{"compound": "FeB", "space_group": "Pnma", "system": "↑↑↓↓ spin order", "method": "DFT-r2SCAN", "remark": "doubtful", "ΔE vs. the FM-start solution [meV per Fe atom]": 145.0}